MnNbSe5 in P21/m by r2SCAN+rVV10 (remark: the magnetic order is undecided) => total magnetic moment per atom 0.5 μ_B/atom
Cs4TlAg3F12 in #229 by r²SCAN => total magnetic moment per atom 0.0 μ_B/atom
CsMnFeF6 in #74 by r2SCAN+U => total magnetic moment per atom 0.0 μ_B/atom
BaRuGa3 in Pm-3m by r²SCAN => total magnetic moment per atom 0.0 μ_B/atom
double perovskite Ba2InSbO6 by r²SCAN => total magnetic moment per atom 0.0 μ_B/atom
YbPd3B in #221 by r²SCAN => total magnetic moment per atom 0.0 μ_B/atom
WFe4Rh in F-43m by r²SCAN => total magnetic moment per atom 1.5 μ_B/atom
SrLuFe2O5 in P4/mmm by HISS => total magnetic moment per atom 1.0 μ_B/atom
Ca2FeWO6 in #225 by AM05 (remark: doubtful: the run may have ended in a false, metastable or unconverged electronic or spin state) => total magnetic moment per atom 0.2 μ_B/atom
ScCr2Al4 in #139 by r²SCAN => total magnetic moment per atom 0.0 μ_B/atom
TlMgPuO6 in P42nm by r²SCAN => total magnetic moment per atom 0.0 μ_B/atom
Co2CuIn in #123 by SCAN => total magnetic moment per atom 0.8 μ_B/atom
TaMoFe4 in #164, +2.4% biaxial strain in the (0001) plane, other dimensions held by GGA-PBEsol (remark: doubtful) => total magnetic moment per atom 0.5 μ_B/atom
AgZn3 in #187 by r²SCAN => total magnetic moment per atom 0.0 μ_B/atom
K5LiIn2NHS5 in #2 by r2SCAN+rVV10 => total magnetic moment per atom 0.0 μ_B/atom
NaPuCO5 in #194 by PBE0 => total magnetic moment per atom 0.4 μ_B/atom